DFT-r2SCAN gives ordered CoGe₀.₅Si₀.₅ in P2₁, #4 a ρ_calc of 8.07 g/cm³, an energy above the convex hull of competing phases of 71 meV per atom, an atomization energy per atom of 4.70 eV atom⁻¹ and an electronic density of states at the Fermi level N(EF) of 0.19 per eV per atom.
DFT-r2SCAN gives Zn₃AuNi₂ in P4/mmm, #123 an interband ε2 at 3 eV of 12 and an interband ε2 at 5 eV of 7.9.
SevenNet-l3i5+D3(BJ) (machine-learned potential) predicts that 3R-In₂ZnS₄ has a minimum optical phonon frequency ω_min at the Γ point (imaginary modes negative) of 23.75 1/cm.
r2SCAN with spin–orbit coupling gives Co2WGa in P4/mmm a local orbital moment on Co for spin quantisation along the c axis of 0.074 Bohr magnetons and a Co orbital moment for magnetization along the a axis of 0.078 Bohr magnetons.
DFT-r2SCAN gives PdMo in Pm3̄m, #221 an average DOS within approximately ±0.2 eV of the Fermi level of 1.635 states/eV per atom, a Fermi velocity averaged over the Fermi surface of 3.529 10⁵ m/s and an E − E(Pmma) of 528.7 meV per atom.
DFT-HSE06 predicts that CaSnCl4 in C2/m (+2.4% biaxial strain in the (100) plane) has a computed VBM–CBM gap of 3.79 eV.
DFT-r2SCAN predicts that kyawthuite (BiSbO₄) in C2/c, #15 has a Fröhlich coupling constant αh of 4.3 and an electron Fröhlich coupling constant of 2.4.
DFT-r2SCAN predicts that HfTi3Mn8 in P3m1 has a computed band gap with SOC of 0.00 eV.
DFT-r2SCAN gives NbGd₃O₇ in Pnma, #62 (at 300 kelvin) an ω at 50% κph accumulation of 52 1/cm and an ω at 90% κph accumulation of 251 1/cm.
DFT-r2SCAN predicts that W₂Ta₂Ba₃K₂O₁₅ in P3̄m1, #164 has a ρ_calc of 7.41 g/cm³, an energy above the convex hull of competing phases of 15 meV per atom and an atomization energy per atom of 6.35 eV atom⁻¹.
SCAN+rVV10 predicts that Ba-site Ca in B8 BaO (substituted fraction x = 1/18) (remark: doubtful: it includes the strain energy of another functional's geometry) has a substitutional energy of -0.05 eV.
DFT-r2SCAN predicts that GaScZn₃O₆ in R3m, #160 has a C11 of 258 GPa, a C12 of 141 GPa, a C13 of 117 GPa, a C33 of 275 GPa, a C44 of 49.0 GPa and a C14 of -4.1 GPa.
r2SCAN+rVV10 gives AuP₁₀ in P1̄, #2 a m*_DOS,h of 3.8 mₑ, a valence band effective density of states Nv at 300 K of 1.9e+20 per cm³ and a VB1–VB2 splitting of 0.15 eV.
DFT-r2SCAN predicts that In₂ZrY in Pmmm, #47 has an yttrium electric field gradient (Vzz) of -4.76 ×10²¹ V/m², a quadrupole asymmetry parameter for yttrium of 0.67, a zirconium electric field gradient (Vzz) of -5.37 ×10²¹ V/m², a quadrupole asymmetry parameter for zirconium of 0.45, an absolute value of eQV_zz/h at the zirconium nucleus of 22.9 MHz and a highest nuclear quadrupole resonance frequency of zirconium of 6.61 MHz.
DFT-r2SCAN predicts that Tutton salt Tl₂Zn(SeO₄)₂·6H₂O has a convex hull distance ΔE_hull of 0.0 meV per atom, an atomization energy per atom of 3.56 eV atom⁻¹, a ρ_calc of 4.06 g/cm³ and an E_form (SOC) of -1.015 eV atom⁻¹.
DFT-r2SCAN gives ZrSrF₆ in Cmme, #67 an electron effective mass along the a axis of 7.0 mₑ, an electron effective mass along b of 7.6 mₑ and a conduction-band effective mass along c of 40 mₑ.
DFT-r2SCAN gives Ir₅Mg in R32, #155 a (ρλ)_max (worst transport axis) of 13.3 ×10⁻¹⁶ Ω m².
vdW-DF3-opt2 predicts that rock-salt KI has a shear modulus (isotropic average) of 7.01 GPa, a Young's modulus (isotropic average) of 17.9 GPa, an isotropic Poisson ratio ν of 0.281, a c11 of 35.4 GPa, a c12 of 2.7 GPa and a c13 of 2.7 GPa. As measured, it has a shear modulus of 5.96 GPa (NaCl structure, polycrystal, 298 K, Voigt-Reuss-Hill average of single-crystal constants, from single-crystal elastic constants), a Young's modulus of 14 GPa, a Poisson's ratio of 0.3, a C11 of 26.7 GPa (adiabatic) and a C12 of 4.3 GPa (rocksalt).
r2SCAN+D3(BJ) gives ZrTe₂ in P6₃/mmc, #194 a ρ_calc of 6.117 g/cm³, an average nearest-neighbor distance ⟨dNN⟩ of 2.921 angstrom, an a of 3.925 angstrom, a unit cell dimension c of 14.10 angstrom and a smallest separation between any zirconium atom and another atom of 2.921 angstrom. When ZrTe2 (P-3m1) is measured, the density is 6.38 g/cm³.
r2SCAN+rVV10 gives Au₂BaAs₄ in Fddd, #70 a C44 of 4.7 GPa, a C55 of 7.7 GPa and a C66 of 42.5 GPa.
DFT-r2SCAN gives Ru₂NiTa₃ in Cmmm, #65 a ⟨V_Bader⟩(Ta) of 13.9 Å^3, a ⟨V_Bader⟩(Ni) of 13.7 Å^3 and a ⟨V_Bader⟩(Ru) of 18.0 Å^3.
HSE06 with spin–orbit coupling gives free holes in SbSiSe₃ in R3̄, #148 a Seebeck coefficient S at T = 900 K and doping concentration 1e+18 cm⁻³ of 548 μV/K, a Seebeck coefficient S at T = 900 K and doping concentration 1e+19 cm⁻³ of 417 μV/K, a Seebeck coefficient S at T = 900 K and doping concentration 1e+20 cm⁻³ of 228 μV/K and a Seebeck coefficient S at T = 900 K and doping concentration 1e+21 cm⁻³ of 88 μV/K.
DFT-r2SCAN gives Co₃Ba₂N₂ in Cmce, #64 a shortest Co–N bond length of 1.79 angstrom and a shortest Ba–N bond length of 2.79 angstrom.
r2SCAN+rVV10 predicts that Cs3FeS3 in Cmce has a pressure coefficient of the highest-frequency mode of 10.1 cm-1/GPa, a mode gamma of the highest-energy phonon of 0.58, a smallest Gruneisen parameter of phonon modes at 50 cm-1 and above of 0.1 and a bulk modulus (K) of 21 GPa.
DFT-r2SCAN predicts that Na6Al2AsP3 in Cm has a total (electronic + ionic) dielectric constant of 15.3.
DFT-r2SCAN gives Au₅PdSc₆ in Cmmm, #65 a free-carrier plasma energy without interband screening of 4.77 eV, a smallest principal Drude plasma energy ħω_p of 4.26 eV, a lowest volume plasmon energy Ep of 11.88 eV, a plasmonic FOM (−Re ε/Im ε) at 633 nm of 0.70, a solar absorptance at zero transmittance of 39 % and a VLT (10 nm film) of 63 %.
DFT-r2SCAN predicts that a-Ta₀.₆Si₀.₂N₀.₂ (remark: a learned potential made the glass; some cells are partly ordered) has an electrical resistivity at 300 K from the Kubo-Greenwood formula of 223 μΩ·cm.
r2SCAN+rVV10 gives arsenopyrite-type RuSbS a shear modulus of 99 GPa and a Young's modulus of elasticity of 243 GPa.
DFT-r2SCAN predicts that ZnCuNiV in P4mm, #99 has a wavelength at the reflectance minimum of 400 nm and a reflectivity at the dip wavelength of 52 %.
DFT-r2SCAN gives BaSr2BiO6 in P21/c a shortest Bi–O bond length of 2.08 angstrom, a shortest Sr–O bond length of 2.50 angstrom and a shortest Ba–O bond length of 2.54 angstrom.
r2SCAN with spin–orbit coupling gives CoPSe in Pbca, #61 (remark: The undoped crystal's own electrons and holes change the coefficient by 10 μV/K or more up to 10¹⁹ per cm³ at 900 K, and the second set's often at heavier doping and lower temperature too. Those values hang on the gap, and on giving electrons and holes the same relaxation time. r2SCAN usually makes a gap too narrow) an intrinsic a-axis conductivity normalised by the relaxation time τ at 600 K of 0.0016 ×10¹⁸ per Ω m s, an intrinsic a-axis conductivity normalised by the relaxation time τ at 900 K of 0.052 ×10¹⁸ per Ω m s, a conductivity-to-relaxation-time ratio (undoped, b direction, 600 K) of 0.0037 ×10¹⁸ per Ω m s, a conductivity-to-relaxation-time ratio (undoped, b direction, 900 K) of 0.10 ×10¹⁸ per Ω m s, an intrinsic c-axis conductivity per unit relaxation time (σc/τ) at T = 600 K of 0.0016 ×10¹⁸ per Ω m s and an intrinsic c-axis conductivity per unit relaxation time (σc/τ) at T = 900 K of 0.053 ×10¹⁸ per Ω m s.
r2SCAN+U gives SnCeLiBr₆ in P3̄1c, #163 a m(Ce) of 1.01 Bohr magnetons.